Simulation summary

## Ca3Bi3As2PS3 (space group Cm)
HSE06 results
volume of the conventional unit cell (24 atoms): 610.5 Å³

## Mo3WNb (space group Cmcm, orthorhombic)
PBEsol results
remark: doubtful: it relaxed to a cell whose proportions differ from the given one's by over 8%
volume of the conventional unit cell (20 atoms): 315.4 Å³

## MoSi2-type CuZr2
r2SCAN results
volume of the conventional unit cell: 115.9 Å³
number of formula units Z: 2
volume per atom: 19.32 Å³

## Co7Nb6 mu phase
PBE results
volume of the conventional unit cell (hexagonal axes): 535.5 Å³
number of formula units Z: 3

## AlZr3 (space group Pm-3n, cubic)
PET-OMAD-S (machine-learned potential) results
volume of the conventional unit cell: 164.4 Å³
number of atoms in the cell: 8
volume per atom: 20.55 Å³

## Mg2CdSnSe4 (space group C2)
r2SCAN results
volume of the conventional unit cell: 736.6 Å³
number of formula units Z: 4

## Mn3Ni6InGa2 (space group P-3m1)
r2SCAN results
volume of the conventional unit cell (Z = 1): 151.1 Å³

## InAlSi2O7 (space group C2, monoclinic)
PET-OMAD-S (machine-learned potential) results
volume of the conventional unit cell: 236.4 Å³
number of atoms in the cell: 22
volume per atom: 10.74 Å³

## Fe4Au2Pt (space group Cmmm, orthorhombic)
EAM (force field) results
volume of the conventional unit cell (14 atoms): 184.5 Å³

## KSbS2 (space group C2/c, monoclinic)
HSE06 results
volume of the conventional unit cell (Z = 4): 486.2 Å³

## InSrLa2 (space group P4/mmm, tetragonal)
HISS+SOC results
volume of the conventional unit cell: 150.6 Å³
number of formula units Z: 1

## Sn2AuPdNi8 (space group P-1, triclinic)
PET-OMat-S (machine-learned potential) results
volume of the conventional unit cell: 158.5 Å³
number of formula units Z: 1
volume per atom: 13.21 Å³

## CsBrF (space group I4/mmm, tetragonal)
r2SCAN results
volume of the conventional unit cell (12 atoms): 370.4 Å³
volume per atom: 30.86 Å³

## CuGe4Te4 (space group P-43m, cubic)
r2SCAN results
volume of the conventional unit cell: 227.8 Å³
number of formula units Z: 1

## Hg5SnSe5Te (space group Pmm2)
PBEsol results
volume of the conventional unit cell (12 atoms): 374.2 Å³

## Lu2CaO4 (space group Fd-3m, cubic)
HSEsol results
volume of the conventional unit cell: 823.2 Å³
number of atoms in the cell: 56